Calculations on orthorhombic NiCoMn₂ [Pmmm] with DFT-PBEsol yield a unit cell volume of 42.29 Å³ and a number of atoms in the cell of 4.
With HSE06+D3, we obtain for rhombohedral La₂CBr₂ [R3̄m] a unit cell volume (hexagonal axes, 15 atoms) of 403.1 Å³.
With DFT-r2SCAN, we obtain for tetragonal Al₄Au₃MgLa₂ [P4̄m2] a volume of the conventional unit cell (10 atoms) of 212.8 Å³.
Calculations on triclinic C₂₂H₂₀CoN₆O₁₀ [P1̄] with r2SCAN+rVV10 yield a cell volume (Z = 1) of 546.3 Å³.